DFT results

With DFT (r2SCAN), we obtain for MgMnTiS$_{4}$ [Imma, orthorhombic] an energy above hull (E$_{hull}$) of 67 meV per atom, a crystal binding energy relative to isolated atoms of 4.44 eV per atom, a D(E$_{F}$) of 0.21 per eV per atom, an unrenormalised electronic heat capacity coefficient of 3.43 mJ/(mol K²) and a ρ$_{calc}$ of 3.03 g cm⁻³.